Calculated properties

Cu3Mg3(AsO4)4 in No. 14 / r²SCAN+U / Cu 3d electron count per atom (filled states): 9.2 / barycentre of the filled part of the Cu 3d band referenced to the valence band edge Ev: -3.40 eV / As 4s electron count per atom (filled states): 0.5 / barycentre of the filled part of the As 4s band referenced to the valence band edge Ev: -8.83 eV / As 4p electron count per atom (filled states): 1.2 / barycentre of the filled part of the As 4p band referenced to the valence band edge Ev: -4.95 eV
Na4Zn2GeSi in Amm2 / r2SCAN / ε″ (interband, 3 eV): 16 / ε″ (interband, 5 eV): 4.9
C6H2Cl4 in P21/c / r²SCAN+rVV10 / mh* (∥ a): 1.7 m_e
Ca2Ni4RhSb3 in No. 115 / r2SCAN / logarithmic volume derivative of the magnetic moment: 9.96 / hydrostatic bulk modulus: 96.8 GPa
delafossite AgRhO2 in R-3m, Ag vacancy / r²SCAN with HSE06 band edges (remark: further charges may be stable) / number of unpaired electrons (q = 0): 1 / number of unpaired electrons (q = -1): 0.00
Y5Zn2Bi in No. 140, neutral yttrium-site vacancy (12-fold site), 32-atom cell / r2SCAN / average outward movement of the atoms coordinating the defect site: -0.042 Å / largest atomic shift in the host crystal: 0.298 Å
Ba4SSe3 in Pmmm / TASK / calculated direct gap Eg,dir: 3.473 eV
C9H20Cl2N2O5Pt in No. 2 / r²SCAN+rVV10 shifted to the HSE06 gap / refractive index at 44° from [001] at a wavelength of 589 nm: 1.71 / refractive index at 52° from [001] at a wavelength of 589 nm: 1.76 / real part of the refractive index at 589 nm with the electric field 33° off the b axis: 1.77
Ca2Co3Au in No. 166, +2% biaxial strain in the (10-10) plane / HISS / total magnetic moment per atom: 0.8 μB/atom
Cu(001)/SrF2(111) (fluorite structure) interface / r²SCAN+rVV10 with HSE06 band edges / ΦBn: 3.38 eV
Hf2GaC in No. 160 / HSE03 / average DOS within approximately ±0.2 eV of the Fermi level: 0.204 states/eV per atom / Fermi-surface average of vF: 7.058 10⁵ m/s
Sb(0001) on SrO(001) (rock salt structure) / r²SCAN+rVV10 (remark: this method failed a lab check: a work of adhesion's change between two substrates) / work of separation (WoS): 0.360 J m⁻² / Wad (capped at 2γ_metal): 0.357 J m⁻² / wetting angle: 79.1 °
Zr2Pd4Zn3 in C2/m / r2SCAN / EFG Vzz (Zr): 4.36 ×10²¹ V/m² / EFG asymmetry parameter η at the Zr site: 0.22 / magnitude of the Zr quadrupole coupling constant: 18.5 MHz / max. NQR freq. (Zr): 5.51 MHz
CsNaZn2P2 in No. 164 / r2SCAN / calculated lowest direct bandgap: 1.28 eV
YAuSb2 in No. 129 / r2SCAN / mean Y Bader volume: 16.3 Å³ / mean Au Bader volume: 22.4 Å³ / mean Sb Bader volume: 29.1 Å³
Sb2Ga2S5Se in No. 5 / vdW-DF-cx / hole effective mass mh* harmonically averaged over directions: 0.752 m_e
Cs2GeCl6 in Fm-3m, interstitial Cl / r²SCAN+rVV10 with HSE06 band edges / (1+/1-) defect level above the top of the valence band: 2.00 eV / (1+/1-) defect level below the bottom of the conduction band: 1.46 eV
HfSiO4, diffusion of interstitial nitrogen, zircon-type, -3 charge state / CCSD(T) embedded in RPA+ (remark: this method missed its lab check) / diffusion barrier along [0 1 0]: 1.64 eV
Ho2SiI2 in No. 166 / HSE06+D3 / isotopically pure mean κL at room temperature (HSE06, BTE): 6.01 W/mK
Gd2Zn17 in No. 166 / r2SCAN / resistivity × MFP, worst axis: 22.1 ×10⁻¹⁶ Ω m²
BiMn7O12 in Im-3, (100) surface, ending in 2 O over 2 O and 4 Mn / r2SCAN / work function φ: 5.4 eV
Cs2KAgO2 in No. 58 / r²SCAN+rVV10 / hole effective mass along the c axis: 4.2 m_e / mh* (∥ a): 5.5 m_e / hole mass along the b-axis: 5.7 m_e
KBa2O6At in No. 148 / r2SCAN (remark: without LO-TO splitting) / highest-frequency Γ mode without LO–TO splitting: 658 cm^-1
BaTaTeO6 in No. 163 / r2SCAN / ε″ (interband, 3 eV): 2.2 / ε″ (interband, 5 eV): 0.95
Mg3Cu4Ge2 in P-62m / r2SCAN / ε″ (interband, 3 eV): 14 / ε″ (interband, 5 eV): 5.7
Rh2Pt in No. 62 / r2SCAN / shortest Rh–Rh distance: 2.69 Å / distance between the nearest rhodium and platinum atoms: 2.70 Å
PbAs2O6 in No. 162 / r²SCAN with spin–orbit coupling / VB spin splitting: 0.00 meV / spin-splitting parameter α of the valence band: 0.00 eV Å / conduction-band spin splitting: 0.00 meV / conduction-band spin-splitting constant α: 0.00 eV Å
ZnAu2F8 in No. 124 / HSE06 / calculated VBM–CBM gap: 3.7 eV
Al4PAs3 in P-4m2 / r2SCAN / density: 3.389 g/cm3 / mean nearest-neighbor separation: 2.430 Å / cell length a: 3.981 Å / lattice constant c: 11.24 Å / mean distance between the aluminum site and the 4 closest atoms: 2.437 Å
La2Ni4SbAs3 in No. 115 / r2SCAN / ε″ (interband, 0.5 eV): 72 / ε″ (interband, 0.75 eV): 36 / ε″ (interband, 1 eV): 21 / ε″ (interband, 1.25 eV): 18 / ε″ (interband, 1.5 eV): 16 / ε″ (interband, 2 eV): 15
YPd3(100) (Pm-3m)/CaH2(001) (Pnma) / r²SCAN+rVV10 (remark: this method failed a lab check: work of separation) / work of interfacial separation: 1.82 J m⁻²
BaV2TeO8 in P21/c, self-trapped hole / r2SCAN / energy gain upon self-trapping: 0.61 eV / level position above the VBM: 1.61 eV / energy cost of the lattice distortion: 1.00 eV / migration barrier: 0.61 eV